DFT results

When Al7Ba2Mg in P-4m2, tetragonal is calculated with revTPSS, the volume is 24 Å³ per atom. We ran r²SCAN on ordered Hf0.75Zr0.25Pt3 in P4/mmm, tetragonal and found that its volume is 16 Å³ per atom.